{"formula": "monoclinic ZrCuZn₃", "sg": "P2₁/m, No. 11", "xc": "r2SCAN meta-GGA", "real part of the dielectric function at 633 nm": -2.8, "ε_2 at 633 nm": 17}
{"formula": "HoBi2O4I", "sg": "P4/mmm", "xc": "r2SCAN meta-GGA", "Bader volume averaged over Ho sites [Å³]": 12.8, "Bader volume averaged over Bi sites [Å³]": 20.4, "Bader volume averaged over O sites [Å³]": 13.4, "Bader volume averaged over I sites [Å³]": 40.0}
{"formula": "orthorhombic SrCaSn", "sg": "Pnma, No. 62", "xc": "r2SCAN meta-GGA", "centre of the most intense infrared absorption band [cm⁻¹]": 93, "IR intensity of the most intense mode [km/mol]": 154, "total infrared intensity [km/mol]": 745, "maximum polar LO phonon wavenumber [cm⁻¹]": 192}
{"formula": "SrCa2S3", "sg": "P-3m1", "case": "at 300 K", "xc": "r2SCAN meta-GGA", "median mean free path (MFP) of heat-conducting phonons [nm]": 26, "median velocity of the phonons responsible for heat conduction [km s⁻¹]": 2.8, "median τ_ph (heat carriers) [ps]": 9.6}
{"formula": "hexagonal Zr₆AuBi₂", "sg": "P6̄2m, No. 189", "xc": "DFT (PBEsol)", "remark": "without LO-TO splitting", "highest optical phonon frequency at Γ [cm⁻¹]": 203}
{"formula": "LaInAlGe2", "sg": "P3m1", "xc": "DFT (PBEsol)", "volume [Å³/atom]": 23.7}
{"formula": "cubic Cs₂NaMoF₆", "sg": "Fm3̄m, No. 225", "xc": "r2SCAN+U shifted to the HSE06 gap", "threshold energy for direct absorption of 10 per micrometer [eV]": 8.17, "linear absorption coefficient (direct transitions, 589 nm) [per μm]": 0.00, "ideal PCE at 0.5 μm absorber thickness (direct transitions only) [%]": 0.0}
{"formula": "MgCuP", "sg": "Pnma", "case": "electrons", "xc": "r2SCAN + spin-orbit coupling", "remark": "The undoped crystal's own electrons and holes change the coefficient by 10 μV/K or more up to 10¹⁸ per cm³ at 300 K, up to 10¹⁹ at 600 K and up to 10²⁰ at 900 K, and the second set's often at heavier doping and lower temperature too. Those values hang on the gap, and on giving electrons and holes the same relaxation time. r2SCAN usually makes a gap too narrow. HSE06 gives these bands a gap of 0.50 eV", "maximum power factor divided by relaxation time at 300 K [×10¹⁰ W/(m K² s)]": 5.0, "maximum power factor divided by relaxation time at 600 K [×10¹⁰ W/(m K² s)]": 14, "maximum power factor divided by relaxation time at 900 K [×10¹⁰ W/(m K² s)]": 37}
{"formula": "monoclinic B₆N₃As₂Sb", "sg": "Cm, No. 8", "xc": "r2SCAN meta-GGA", "volume [Å³/atom]": 10.2}
{"formula": "Al11O15N", "sg": "P1", "case": "N on O's site, site 1a at 0.78 0.74 0.99", "xc": "r2SCAN with HSE06 band edges", "number of unpaired electrons (q = +1)": 0.00, "number of unpaired electrons (q = 0)": 1, "number of unpaired electrons (q = -1)": 0.00}
{"formula": "Hf2Au on Si(001)", "xc": "r2SCAN with HSE06 band edges", "remark": "this method failed its lab check", "Schottky barrier height for electrons [eV]": 0.39, "Schottky barrier height for holes [eV]": 0.72}
{"formula": "orthorhombic InAl₃AsBi₃", "sg": "Amm2, No. 38", "xc": "DFT (PBEsol)", "remark": "without LO-TO splitting", "highest optical phonon frequency at Γ [cm⁻¹]": 317}